Simulation summary

Crystal & Space group & Method & Mean C–neighbor distance (6 nearest neighbors) [Å] & Mean B–neighbor distance (6 nearest neighbors) [Å] \\
\hline
Hf2Nb4B4C & C2 & DFT (PBE) & 2.259 & 2.316 \\